## monoclinic B<sub>5</sub>Ca<sub>2</sub> [C2/c]
r2SCAN results
remark: metallic, and in good metals electrons carry most of the heat
B/G: 1.61
longitudinal wave speed c<sub>L</sub>: 8.48 km s⁻¹
transverse sound velocity: 4.94 km s⁻¹
average speed of sound: 5.48 km s⁻¹
Debye temperature (Θ<sub>D</sub>): 691 K
minimum lattice thermal conductivity: 1.8 W/m-K